| compound | space group | expt. | theory | result |
|---|---|---|---|---|
| Nb6WIn | Pm-3 | - | DFT (r2SCAN) | shear modulus 74.8 GPa; Young's modulus (Y) 198 GPa; lateral contraction ratio ν 0.32; density 9.81 g cm⁻³; bulk modulus 186 GPa; universal elastic anisotropy index 0.27 |
| Sn6CsTe8 | P-3, #147 | - | r²SCAN+rVV10 | shear modulus 16 GPa; Young's modulus (Y) 41 GPa |
| Cu5AgAu6 | Immm | - | DFT (r2SCAN) | shear modulus 28.7 GPa; Young's modulus (Y) 80.9 GPa; lateral contraction ratio ν 0.41; density 14.8 g cm⁻³; bulk modulus 151 GPa; universal elastic anisotropy index 3.4 |
| SrRhCuSi2 | I-4m2 | - | DFT (r2SCAN) | shear modulus 52.0 GPa; Young's modulus (Y) 132 GPa; lateral contraction ratio ν 0.27; density 5.85 g cm⁻³; bulk modulus 92.2 GPa; universal elastic anisotropy index 0.55 |
| IrOs11Si12 | P1, #1 | - | DFT (r2SCAN) | shear modulus 66 GPa; Young's modulus (Y) 178 GPa |
| NbHf2B2 | P4/mbm, #127 | - | DFT (r2SCAN) | shear modulus 122 GPa; Young's modulus (Y) 302 GPa; lateral contraction ratio ν 0.23; density 11.3 g cm⁻³; bulk modulus 189 GPa; universal elastic anisotropy index 0.06 |
| scheelite-type potassium metaperiodate | - | density 3.618 g/cm³ (tetragonal, 288 K) | DFT (r2SCAN) | shear modulus 14.2 GPa; Young's modulus (Y) 36.1 GPa; lateral contraction ratio ν 0.27; density 3.71 g cm⁻³; bulk modulus 26.0 GPa; universal elastic anisotropy index 0.47 |
| AgNi3Zr8 | P4/mmm, #123 | - | DFT (r2SCAN) | shear modulus 47.2 GPa; Young's modulus (Y) 125 GPa; lateral contraction ratio ν 0.32; density 7.31 g cm⁻³; bulk modulus 119 GPa; universal elastic anisotropy index 0.45 |
| Mg3PdAu12 | P4/mmm | - | DFT (r2SCAN) | shear modulus 26.6 GPa; Young's modulus (Y) 74.9 GPa; lateral contraction ratio ν 0.41; density 15.4 g cm⁻³; bulk modulus 134 GPa; universal elastic anisotropy index 0.52 |
| Mn6O5F7 | Amm2, #38 | - | r²SCAN+U | shear modulus 42.1 GPa; Young's modulus (Y) 114 GPa; lateral contraction ratio ν 0.35; density 4.38 g cm⁻³; bulk modulus 115 GPa; universal elastic anisotropy index 5.3 |
| Y6CN2 | C2/m, #12 | - | r²SCAN+rVV10 | shear modulus 37.0 GPa; Young's modulus (Y) 95.7 GPa; lateral contraction ratio ν 0.29; density 4.89 g cm⁻³; bulk modulus 76.6 GPa; universal elastic anisotropy index 3.8 |
| GaInZr6 | P4/mmm, #123 | - | DFT (r2SCAN) | shear modulus 54.7 GPa; Young's modulus (Y) 139 GPa; lateral contraction ratio ν 0.27; density 7.10 g cm⁻³; bulk modulus 102 GPa; universal elastic anisotropy index 0.76 |
| Rh2SrB2 | Fddd, #70 | - | DFT (PBEsol) | shear modulus 62 GPa; Young's modulus (Y) 165 GPa |
| Cu3Dy3Sb4 | I-43d, #220 | - | DFT (r2SCAN) | shear modulus 56.2 GPa; Young's modulus (Y) 138 GPa; lateral contraction ratio ν 0.23; density 8.92 g cm⁻³; bulk modulus 84.4 GPa; universal elastic anisotropy index 0.00 |
| Fe2Pr2O3Se2 | I4/mmm, #139 | - | DFT (r2SCAN) | shear modulus 46.6 GPa; Young's modulus (Y) 119 GPa; lateral contraction ratio ν 0.28; density 6.48 g cm⁻³; bulk modulus 81.6 GPa; universal elastic anisotropy index 0.59 |
| cesium magnesium triiodide (CsMgI3) | P63/mmc, #194 | - | r²SCAN+rVV10 | shear modulus 4.7 GPa; Young's modulus (Y) 12.7 GPa; lateral contraction ratio ν 0.36; density 4.46 g cm⁻³; bulk modulus 15.3 GPa; universal elastic anisotropy index 15 |
| MoYN2 | Pnma, #62 | - | DFT (r2SCAN) | shear modulus 148 GPa; Young's modulus (Y) 364 GPa |
| AlCu2RuSc4 | R-3m, #166 | - | DFT (r2SCAN) | shear modulus 46.9 GPa; Young's modulus (Y) 122 GPa; lateral contraction ratio ν 0.30; density 5.17 g cm⁻³; bulk modulus 102 GPa; universal elastic anisotropy index 0.45 |
| FeZrHfGe2 | C2/m, #12 | - | DFT (r2SCAN) | shear modulus 81.3 GPa; Young's modulus (Y) 205 GPa; lateral contraction ratio ν 0.26; density 9.21 g cm⁻³; bulk modulus 141 GPa; universal elastic anisotropy index 0.43 |
| La4SeSI4 | R-3m, #166 | - | r²SCAN+D4 | shear modulus 12 GPa; Young's modulus (Y) 30 GPa |
| silver subfluoride (Ag2F) | P-3m1, #164 | - | DFT (r2SCAN) | shear modulus 22 GPa; Young's modulus (Y) 61 GPa |
| Sc3Pd2 | P4/mbm | - | DFT (r2SCAN) | shear modulus 16.5 GPa; Young's modulus (Y) 46.9 GPa; lateral contraction ratio ν 0.42; density 5.83 g cm⁻³; bulk modulus 99.0 GPa; universal elastic anisotropy index 2.4 |
| HfSi2O6 | C2/c, #15 | - | DFT (r2SCAN) | shear modulus 62 GPa; Young's modulus (Y) 155 GPa |
| C5H5BF3NO | P-1 | - | r²SCAN+rVV10 | shear modulus 5.7 GPa; Young's modulus (Y) 15.2 GPa; lateral contraction ratio ν 0.32; density 1.79 g cm⁻³; bulk modulus 13.8 GPa; universal elastic anisotropy index 5.3 |